Computed values

| crystal | symmetry | system | theory | remark | result |
|---|---|---|---|---|---|
| cubic V3PtC | Pm-3m | - | r²SCAN | - | fractional change in magnetic moment per fractional change in volume 2.70; bulk modulus (K) 225 GPa |
| Ga5IrSi3O15 | P21/m | (001) surface | r²SCAN | - | surface energy 0.58 J/m^2 |
| 1L-MoS2/Ti3C2Cl2 interface | - | - | r²SCAN+rVV10 with HSE06 band edges | this method failed a lab check: a barrier's change between two contacts, against spectra | n-type Schottky barrier height 0.483 eV; p-type Schottky barrier height 1.59 eV |
| tetragonal LaInSe | P4/nmm | - | r²SCAN+rVV10 | - | net magnetic moment μ 0.00 μ_B/atom |
| monoclinic Ge2VO6 | P2_1/c | - | r²SCAN+U shifted to the HSE06 gap | - | static index of refraction (electronic only) 1.91; electronic dielectric constant 3.66; RI at 589 nm 1.97; optical anisotropy Δn in the long-wavelength limit 0.096; birefringence at 589 nm 0.103; direct absorption onset at α = 1 μm⁻¹ 2.80 eV |
| orthorhombic Y5As4Te | Immm | - | r²SCAN+rVV10 | metallic, and in good metals electrons carry most of the heat | bulk-to-shear modulus ratio 1.46; longitudinal sound velocity 5.19 km s⁻¹; shear-wave speed c_s 3.10 km s⁻¹; average elastic wave velocity v_m 3.43 km s⁻¹; Debye temperature θ_D 348 K; κ_ph,min 0.74 W m⁻¹ K⁻¹ |
| monoclinic Y8PdCu2 | C2/m | - | r²SCAN | - | Y 4d projected DOS at the Fermi level (states/eV per Y atom) 0.89; Pd 4d projected DOS at the Fermi level (states/eV per Pd atom) 0.33; Cu 3d projected DOS at the Fermi level (states/eV per Cu atom) 0.073 |
| Fe(NH3)3F3 | P21/c | - | r²SCAN+U+rVV10 shifted to the HSE06 gap | - | static index of refraction (electronic only) 1.54; electronic dielectric constant 2.37; RI at 589 nm 1.56; optical anisotropy Δn in the long-wavelength limit 0.009; birefringence at 589 nm 0.008; Abbe number (ν_d) 41 |
| ScInS3 | P21/m | holes | r²SCAN + spin-orbit coupling | - | peak thermoelectric power factor per relaxation time at 300 K 5.3 ×10¹⁰ W/(m K² s); peak thermoelectric power factor per relaxation time at 600 K 12 ×10¹⁰ W/(m K² s); peak thermoelectric power factor per relaxation time at 900 K 21 ×10¹⁰ W/(m K² s) |
| monoclinic MgSc3Zr2N6 | C2/m | - | r²SCAN | - | EFG V_zz (Mg) 0.10 ×10²¹ V/m²; quadrupole asymmetry parameter for magnesium 0.32; absolute value of the nuclear quadrupole coupling constant of magnesium 0.487 MHz; highest pure quadrupole resonance frequency of magnesium 0.143 MHz; EFG V_zz (Zr) -1.15 ×10²¹ V/m²; quadrupole asymmetry parameter for zirconium 0.19 |
| orthorhombic Sr4Ag3Sn | Pmm2 | - | r²SCAN | metallic, and in good metals electrons carry most of the heat | bulk-to-shear modulus ratio 2.07; longitudinal sound velocity 3.16 km s⁻¹; shear-wave speed c_s 1.71 km s⁻¹; average elastic wave velocity v_m 1.91 km s⁻¹; Debye temperature θ_D 178 K; κ_ph,min 0.36 W m⁻¹ K⁻¹ |
| MgHgCd2S4 | I-42m | neutral S vacancy | HSE06 | - | change in net magnetic moment per vacancy 0.00 μB |
| ZrPdIn2 | Cmcm | - | r²SCAN | - | absorption cross section per particle volume (C_abs/V) for a small sphere immersed in water, 400 to 700 nm 15 μm²/μm³; absorption cross section per particle volume (C_abs/V) for a small sphere immersed in water, 700 to 1350 nm 5.0 μm²/μm³ |
| F-43m BP(110) covered by Pnma Ca3AsN(100) | - | - | r²SCAN+rVV10 | - | W_sep 1.12 J/m^2; minimum distance across the interface d_min 2.97 Å |
| cubic Au4Si | Im-3m | - | r²SCAN | - | average net Bader charge per Au atom -0.24 e; average net Bader charge per Si atom 0.98 e |
| triclinic Ta3S5 | P1 | Cl_S center (site 10 of 10), 10% Cl-doped | HSE06 | doubtful: a hybrid seldom loses a moment, so this one has probably kept a false state from its start | calculated energy separation between the highest filled and lowest empty states 0.000 eV; cell spin magnetic moment 0.000 μB; largest atomic spin magnetic moment 0.022 μB |